{"compound": "SrSbO2Br", "space_group": "P21/m", "method": "r2SCAN", "unit cell volume [Å³]": 225.1, "number of atoms in the cell": 10}
{"compound": "Mg-Y-Pt-Pd compound Mg3Y3PtPd2", "space_group": "P-62m", "method": "PBEsol", "unit cell volume [Å³]": 188.9, "number of formula units Z": 1}
{"compound": "TaNbSi2C4", "space_group": "P-42m", "method": "PET-OMat-S (machine-learned potential)", "unit cell volume [Å³]": 99.57, "number of formula units Z": 1}
{"compound": "Ni3In2Sb (nickel indium antimonide)", "space_group": "P6/mmm", "method": "r2SCAN", "unit cell volume (6 atoms) [Å³]": 102.2}
{"compound": "YMoSe3", "space_group": "P-1", "method": "r2SCAN+rVV10", "unit cell volume [Å³]": 915.2, "number of atoms in the cell": 40, "volume per atom [Å³]": 22.88}
{"compound": "GaBPSb", "space_group": "R3m", "method": "PBE+D3(BJ)", "unit cell volume (hexagonal axes, Z = 3) [Å³]": 228.3}
{"compound": "TlSe-type InTlTe2", "space_group": "I4/mcm", "method": "SevenNet-0 (machine-learned potential)", "remark": "doubtful: it relaxed to a cell whose proportions differ from the given one's by over 8%", "unit cell volume (Z = 4) [Å³]": 489.2}
{"compound": "Sr4Au2N (strontium gold nitride)", "space_group": "I4/mmm", "method": "r2SCAN", "unit cell volume [Å³]": 412.7, "number of atoms in the cell": 14}
{"compound": "Pt-Pd compound PtPd8", "space_group": "I4/mmm", "method": "EAM (force field)", "unit cell volume [Å³]": 264.1, "number of formula units Z": 2}
{"compound": "Mn-Fe-Ga compound MnFe2Ga3", "space_group": "Cmmm", "method": "PBEsol", "unit cell volume (12 atoms) [Å³]": 149.6, "volume per atom [Å³]": 12.47}
{"compound": "CaEu(OH)2Cl2", "space_group": "P3m1", "method": "r2SCAN", "unit cell volume [Å³]": 135.2, "number of atoms in the cell": 8}
{"compound": "InNb6S8", "space_group": "P-3", "method": "r2SCAN+rVV10", "unit cell volume [Å³]": 271.4, "number of formula units Z": 1}
{"compound": "BaTiAs2 (barium titanium arsenide)", "space_group": "R-3m", "method": "r2SCAN", "unit cell volume (hexagonal axes) [Å³]": 298.7, "number of atoms in the cell": 12}
{"compound": "PbFCl-type barium chlorofluoride", "method": "PBEsol", "unit cell volume (6 atoms) [Å³]": 135.2}
{"compound": "Sc2Si4O11", "space_group": "P-1", "method": "r2SCAN+rVV10", "unit cell volume (17 atoms) [Å³]": 242.1}
{"compound": "cubic Laves phase GdPt2", "method": "optB88-vdW", "unit cell volume (24 atoms) [Å³]": 461.0}